* LaMnCo$_{2}$ [Pmmn, #59]: r2SCAN + spin-orbit coupling spin part of the magnetisation 0.94 T
* BaO(100) (Fm$\bar{3}$m) on top of SnO(001) (P4/nmm): r2SCAN+rVV10 work of separation 0.305 J m-2, minimum interfacial distance 4.05 Å, interfacial dipole -0.902 eV
* SrLaAuSe$_{3}$ [Cmcm, #63]: r2SCAN+rVV10 C$_{11}$ 104 GPa, C$_{12}$ 37.5 GPa, C$_{13}$ 23.9 GPa, C$_{22}$ 70.7 GPa, C$_{23}$ 34.3 GPa, C$_{33}$ 85.7 GPa
* Y$_{8}$PtZn$_{2}$ [C2/m, #12]: r²SCAN Fermi-level density of states 0.74 per eV per atom
* Pd$_{2}$HfAl [P6$_{3}$/mmc, #194]: r²SCAN C$_{11}$ 254 GPa, C$_{12}$ 132 GPa, C$_{13}$ 114 GPa, C$_{33}$ 268 GPa, C$_{44}$ 48.6 GPa
* PdP$_{4}$ [P2$_{1}$/c, #14]: r²SCAN shear modulus μ 39.0 GPa, Young modulus 103 GPa, Poisson ratio 0.32, crystallographic density D$_{x}$ 4.50 g/cm³, bulk modulus −V(∂P/∂V) 93.5 GPa, elastic anisotropy index Aᵁ 0.55
* K$_{4}$AgF$_{5}$ [I4/m, #87]: r²SCAN hole effective mass along [001] 1.3 m_0
* CsK$_{4}$ReO$_{6}$ [C2/m, #12]: r²SCAN Re quadrupolar coupling magnitude 101 MHz, Re NQR frequency ν$_{NQR}$ (highest line) 28.7 MHz
* La2NiPtSi4 [Amm2]: r²SCAN NN Ni–Si separation 2.39 Å, NN Pt–Si separation 2.39 Å, shortest Si–Si bond length 2.43 Å, NN La–Si separation 3.19 Å
* Li$_{4}$CoF$_{6}$ [Cmcm, #63]: r2SCAN+U cell volume per atom 8.8 A^3/atom
* Sr$_{2}$ZrO$_{4}$ [Pbam, #55], N incorporated on the O sublattice, 4g site at (0.21, 0.05, 0): r2SCAN with HSE06 band edges (remark: further charges may be stable) emission bandwidth at 300 K for electron capture by a center of charge 0 0.70 eV
* NiAs-type magnesium telluride [P6$_{3}$/mmc, #194], at a temperature of 300 K: r2SCAN+rVV10 median heat-carrier MFP 14 nm, median speed of heat-carrying phonons 2.2 km s⁻¹, median relaxation time of heat-carrying phonons 6.0 ps
* Gd$_{2}$Sc$_{2}$Ga$_{2}$O [I4/mmm, #139]: r²SCAN Sc quadrupolar coupling magnitude 13.3 MHz, Sc NQR frequency ν$_{NQR}$ (highest line) 2.86 MHz, EFG V$_{zz}$ (Ga) 0.90 ×10²¹ V/m², η$_{Q}$(Ga) 0.00, Ga quadrupolar coupling magnitude 3.72 MHz, Ga NQR frequency ν$_{NQR}$ (highest line) 1.86 MHz
* Na2CrH5 [Pnma]: r²SCAN computed bandgap energy 3.36 eV
* KUTiTe$_{5}$ [Pmma, #51]: r2SCAN+rVV10 NN Ti–Te separation 2.77 Å, shortest Te–Te bond length 3.06 Å, NN U–Te separation 3.08 Å, NN K–Te separation 3.79 Å
* Fd-3m TiW(110) [bcc (110)] on P21/m Bi2In4S9(001): r2SCAN+rVV10 minimum interfacial distance 2.31 Å, interfacial dipole 0.60 eV
* CaLa$_{2}$Cu$_{2}$O$_{7}$ [I4/mmm, #139]: r²SCAN O 2p orbital occupancy per atom 5.0, O 2p-band center vs. VBM (occupied states) -2.76 eV
* CaNi$_{4}$O$_{8}$ [R$\bar{3}$m, #166], vacancy-mediated Ca self-diffusion, ion charge: 2, path: the easiest: r2SCAN+U on a learned potential's paths migration barrier 0.66 eV
* PdPt$_{2}$Bi$_{2}$ [R$\bar{3}$m, #166]: HSE06 DOS within ~0.2 eV of E$_{F}$ 0.336 states/eV per atom, shear modulus (VRH average) 25.50 GPa, Hill-averaged Young's modulus 71.37 GPa, c$_{11}$ 146.2 GPa, c$_{12}$ 116.1 GPa, c$_{13}$ 92.14 GPa
* Ce$_{2}$VWN$_{6}$ [P2$_{1}$/c, #14]: r²SCAN imaginary dielectric function ε$_{2}$ (interband only) at 0.5 eV 17, imaginary dielectric function ε$_{2}$ (interband only) at 0.75 eV 14, imaginary dielectric function ε$_{2}$ (interband only) at 1 eV 12, imaginary dielectric function ε$_{2}$ (interband only) at 1.25 eV 12, imaginary dielectric function ε$_{2}$ (interband only) at 1.5 eV 16, imaginary dielectric function ε$_{2}$ (interband only) at 2 eV 17
* Tl$_{9}$SmTe$_{6}$ [I4/m, #87]: r2SCAN+rVV10 shear modulus μ 16.0 GPa, Young modulus 41.0 GPa, Poisson ratio 0.28, crystallographic density D$_{x}$ 8.77 g/cm³, bulk modulus −V(∂P/∂V) 30.7 GPa, elastic anisotropy index Aᵁ 0.04
* CrCo$_{2}$Ir [Ama2, #40]: r²SCAN ΔE$_{f}$ -0.02 eV per atom
* β-arsenic tritelluride [R$\bar{3}$m, #166], start: HSE06: GW (G₀W₀@HSE06) computed bandgap energy 0.34 eV [experiment: As2Te3 (amorphous): optical gap 0.82 eV (298 K, Tauc extrapolation, optical absorption)]
* pentavanadium octasulfide [P312, #149]: HSE06 computed bandgap energy 0.00 eV